formula; space group; method; unit cell volume (16 atoms) [Å³]
Fe2Ga5Ti; I4/mmm, No. 139; PET-OMat-S (machine-learned potential); 230.4